compound  space group  system  theory  remark  unpaired electrons (charge +1)  unpaired electrons (charge 0)  unpaired electrons (charge -1)
trigonal MgSr$_2$BaSi$_2$O$_8$  P$\bar{3}$m1, no. 164  substitutional Co on the Mg site  r²SCAN with HSE06 band edges  further charges may be stable  4  3  2